{"compound": "LiFeO2", "space_group": "I-42d", "system": "transition: Néel", "method": "r2SCAN linear response", "Curie-Weiss temperature by linear response [K]": -1358, "magnon bandwidth by linear response [meV]": 162, "magnon speed by linear response [km/s]": 54.3}
{"compound": "ThMn2SiAs4", "space_group": "I-42m", "system": "transition: Néel", "method": "r2SCAN linear response", "Curie-Weiss temperature by linear response [K]": -356, "magnon bandwidth by linear response [meV]": 34, "magnon speed by linear response [km/s]": 19.5}
{"compound": "MnPdF4", "space_group": "Cmmm", "system": "transition: Curie", "method": "r2SCAN linear response", "Curie-Weiss temperature by linear response [K]": -242, "magnon bandwidth by linear response [meV]": 132}
{"compound": "CsV2HS2", "space_group": "P4/mmm", "system": "transition: Néel", "method": "r2SCAN linear response", "Curie-Weiss temperature by linear response [K]": -1323, "magnon bandwidth by linear response [meV]": 403, "magnon speed by linear response [km/s]": 112.2}
{"compound": "RuVO2F6", "space_group": "P21", "system": "transition: Néel", "method": "r2SCAN linear response", "Curie-Weiss temperature by linear response [K]": -472, "magnon bandwidth by linear response [meV]": 140, "magnon speed by linear response [km/s]": 53.6}
{"compound": "Rb3VNF5", "space_group": "I4/m", "system": "transition: Néel", "method": "r2SCAN linear response", "Curie-Weiss temperature by linear response [K]": -917}
{"compound": "TlVF3", "space_group": "P63/mmc", "method": "r2SCAN linear response", "Curie-Weiss temperature by linear response [K]": -433}